Computed values

Formula & Space group & System & Theory & Result & expt. \\
\hline
CrCo₂PdN & P4/mmm & uniaxial strain ∥ [001]: +2.4%, transverse dimensions constant & PBEsol & R(589 nm) 59.57 %; index of refraction at 589 nm 2.975; k (589 nm) 3.692; index of refraction at 193 nm 1.268; k (193 nm) 2.197 & - \\
MgCu₂SnSe₄ & P4̄2m & - & r2SCAN & R(589 nm) 22.72 %; index of refraction at 589 nm 2.585; k (589 nm) 0.727; index of refraction at 193 nm 2.425; k (193 nm) 1.835 & - \\
ZrNbCN & Pmma & -0.5% biaxial strain parallel to (001) & r2SCAN & R(589 nm) 43.02 %; index of refraction at 589 nm 2.381; k (589 nm) 2.299; index of refraction at 193 nm 2.384; k (193 nm) 2.281 & - \\
Hg3ZnSeSTe2 & P3m1 & 2 + 2 superlattice & r2SCAN & R(589 nm) 29.33 %; index of refraction at 589 nm 3.237; k (589 nm) 0.609; index of refraction at 193 nm 1.841; k (193 nm) 1.980 & - \\
face-centered tetragonal In & - & - & TM & R(589 nm) 91.56 %; index of refraction at 589 nm 0.917; k (589 nm) 6.311; index of refraction at 193 nm 0.085; k (193 nm) 1.808 & refractive index = 1.83 (at 1050 nm, 298 K) \\
TaNbRh6 & P4/mmm & - & r2SCAN & R(589 nm) 63.41 %; k (589 nm) 4.321; index of refraction at 193 nm 0.901 & - \\
Ta₃SBr₇ & Cm & - & r²SCAN+D3(BJ) & R(589 nm) 23.49 %; index of refraction at 589 nm 2.877; k (589 nm) 0.104; index of refraction at 193 nm 2.522; k (193 nm) 1.153 & - \\
Sr₂FeZnO₆ & Fm3̄m & under 9 GPa & r2SCAN & R(589 nm) 41.45 %; index of refraction at 589 nm 3.648; k (589 nm) 1.822; index of refraction at 193 nm 1.259; k (193 nm) 0.374 & - \\
Ag₂HgPbS₂Te₂ & Aem2 & at the lattice parameters of Ag₂HgGeS₂Te₂ & PBEsol & R(589 nm) 33.19 %; index of refraction at 589 nm 2.966; k (589 nm) 1.425; index of refraction at 193 nm 1.545; k (193 nm) 1.915 & - \\
CuNiAl12 & R-3 & - & PBEsol & R(589 nm) 79.04 %; index of refraction at 589 nm 2.655; k (589 nm) 6.108; index of refraction at 193 nm 0.334; k (193 nm) 2.303 & - \\
IrGe & Pnma & - & PBEsol & R(589 nm) 44.78 %; index of refraction at 589 nm 3.403; k (589 nm) 2.295; index of refraction at 193 nm 2.334; k (193 nm) 2.587 & - \\
TiNiAl₃ & P3m1 & - & r2SCAN & R(589 nm) 43.95 %; index of refraction at 589 nm 2.683; k (589 nm) 2.362; index of refraction at 193 nm 1.333; k (193 nm) 2.615 & - \\